Within DFT-r2SCAN, the Zr-Zn-In compound Zr2ZnIn3 in Cmmm is found to have a ΔE_f of -0.40 eV atom⁻¹.
the francium indium oxide FrInO in Cmce was studied in r2SCAN+rVV10, where its ΔE_f equals -1.25 eV atom⁻¹.
Within DFT-r2SCAN, the gold bismuth oxide AuBi3O6 in P2/m is found to have a ΔE_f of -1.02 eV atom⁻¹.
Within TM, NbWRu2Co2 in Imm2 (remark: doubtful: it includes the strain energy of another functional's geometry) is found to have a ΔE_f of 0.05 eV atom⁻¹.